DFT results

When grandidierite MgAl3SiO6(BO3) is calculated with r2SCAN meta-GGA, the b-axis hole effective mass is 2.7 m_e, the hole eff. mass (a direction) is 12 m_e and the c-axis hole mass mh,c is 12 m_e. We ran AM05 on D022 VNi3 [#139] and found that its total magnetic moment per atom is 0.00 μ_B/atom. When EuCu2Si2 [#139] is calculated with PET-OMat-S (machine-learned potential), the volume is 16.7 Å³/atom. When Na3Ca3InP4 [#186] is calculated with r2SCAN meta-GGA, the electron Fröhlich parameter αe is 1.07, the electron-polaron binding energy Eb is 36 meV, the conduction-band polaron mass is 0.46 m_e, the αh is 1.31, the E_bind of the hole polaron is 44 meV and the hole-polaron mass m_pol is 0.61 m_e. We ran r2SCAN meta-GGA on Rh2MnIn [#225] and found that its mean Bader atomic volume of rhodium is 17.9 Å^3, its mean Bader atomic volume of manganese is 10.9 Å^3 and its mean Bader atomic volume of indium is 14.4 Å^3. We ran r²SCAN+rVV10 with HSE06 band edges on cubic Cu (111) on top of orthorhombic SrN6 (001), fit 4 (remark: this method failed a lab check: a barrier's change between two metals on one substrate) and found that its ΦBn is 1.84 eV and its ΦBp is 3.08 eV. When PrRh2P2 [#129] is calculated with r2SCAN meta-GGA (remark: metallic, and in good metals electrons carry most of the heat), the Pugh ratio (K/G) is 2.25, the speed of sound (longitudinal) is 5.71 km s⁻¹, the S-wave velocity VS is 3.02 km s⁻¹, the average speed of sound is 3.37 km s⁻¹, the characteristic Debye temperature Θ is 393 K and the κ_min is 1.0 W/(m·K). When Pr3O4Br [#63] is calculated with r2SCAN meta-GGA (remark: 4f moments left out), the total magnetic moment per atom is 0.00 μ_B/atom. We ran SevenNet-l3i5 (machine-learned potential) on Pb5HgS3Te3 [P3m1] (remark: without LO-TO splitting) and found that its highest phonon wavenumber at q = 0 (without LO–TO splitting) is 209 1/cm. When Ti6Ge5 [#72] is calculated with anisotropic Eliashberg theory in r²SCAN, the superconducting transition temperature from anisotropic Eliashberg theory with the r2SCAN functional is 8.7 K. When NaZnBi [#186] is calculated with DFT (PBEsol), the lowest Γ-point phonon frequency excluding acoustic modes (imaginary reported as negative) is 55.51 1/cm. When the Pb (001)/BaF2 (111) (fluorite structure) interface is calculated with r²SCAN+rVV10 with HSE06 band edges, the ΦBn is 3.53 eV.